DFT results

triclinic PdO2F2 in P-1 by rev-vdW-DF2 => unit cell volume 128.1 Å³, number of formula units Z 2
orthorhombic NaGaH8 in C222_1 by r²SCAN => unit cell volume 564.8 Å³, number of atoms in the cell 40
orthorhombic Ti2W2C3 in Imm2 by PET-OMat-S (machine-learned potential) => unit cell volume (14 atoms) 159.9 Å³, volume per atom 11.42 Å³
tetragonal Li4PH in I4_1/a by PBE+D3 => unit cell volume 326.8 Å³, number of formula units Z 4
orthorhombic GaTa3N6 in Cmc2_1 by r2SCANh => unit cell volume (Z = 4) 424.0 Å³, volume per atom 10.60 Å³
tetragonal HgSn4S2Te3 in I4/mmm by PBEsol => unit cell volume 557.5 Å³, number of formula units Z 2, volume per atom 27.88 Å³
tetragonal Tl2AuSbSe4 in I-42m by r2SCAN+rVV10 => unit cell volume (Z = 2) 437.8 Å³
MnCo7 in Fm-3m by MEAM (force field) => unit cell volume (Z = 4) 355.6 Å³
orthorhombic TiSn3O8 in C222 by LDA => unit cell volume (Z = 2) 310.4 Å³, volume per atom 12.93 Å³
cubic Sn in Pm-3m by PBEsol => unit cell volume 27.92 Å³, number of atoms in the cell 1
orthorhombic PbPdO2 in Imma by r²SCAN => unit cell volume (16 atoms) 242.6 Å³, volume per atom 15.17 Å³
monoclinic Pd5Cd in P2/m by r²SCAN => unit cell volume (6 atoms) 93.10 Å³, volume per atom 15.52 Å³
diopside (CaMgSi2O6) in C2/c by PBEsol, at 300 K with vibrations, on the crystal relaxed again in that => unit cell volume 446.0 Å³, number of atoms in the cell 40
FeSbO4 in Cmmm by r2SCAN+U+rVV10 => unit cell volume (12 atoms) 132.5 Å³
hexagonal TiCoGe in P-62m by PET-OMat-S (machine-learned potential) => unit cell volume 123.9 Å³, number of formula units Z 3
monoclinic Co2CrCl6 in C2/m by r2SCAN+U+rVV10 => unit cell volume (18 atoms) 385.7 Å³